Computed values

With HISS, we obtain for AgAu5In2 (I4/mmm) (remark: doubtful: it relaxed to a cell whose proportions differ from the given one's by over 8%) a unit cell volume of 292.9 Å³ and a number of formula units Z of 2.

With PBEsol, we obtain for Rb2SnCl2Br4 (C2/m) a conventional cell volume (18 atoms) of 575.5 Å³.

With CHGNet 0.3.0 (machine-learned potential), we obtain for CuNi2IO6 (R3) a unit cell volume (hexagonal axes, 30 atoms) of 331.5 Å³.

With HSE06, we obtain for SrHgSb2O7 (P4122) a unit cell volume (Z = 4) of 576.4 Å³.

With r2SCAN+rVV10, we obtain for CdAlSbSe (I212121) a cell volume V (Z = 4) of 457.3 Å³.

With LAK, we obtain for hexagonal diamond elemental silicon (P63/mmc) a cell volume V (4 atoms) of 81.52 Å³.

Calculations on ZrCo5NiGe6 (Cmm2) with PBEsol yield a volume of the conventional unit cell of 334.6 Å³ and a number of atoms in the cell of 26.

Calculations on Cs2NbBr6 (Fm-3m) with r2SCAN+rVV10 yield a unit cell volume (36 atoms) of 1221 Å³ and a volume per atom of 33.93 Å³.

With r2SCAN, we obtain for Mg7In2 (C2/m) a conventional cell volume (18 atoms) of 401.2 Å³.

Calculations on Ir5Pt3 (I-4m2) with r2SCAN yield a cell volume of 234.7 Å³, a number of formula units Z of 2 and a volume per atom of 14.67 Å³.

With r2SCAN+D3(BJ), we obtain for LiGa2 (Fm-3m) a cell volume V of 200.3 Å³, a number of formula units Z of 4 and a volume per atom of 16.69 Å³.

Calculations on FeRh2Al3 (P4/mmm) with HSE06 yield a unit cell volume (6 atoms) of 74.90 Å³.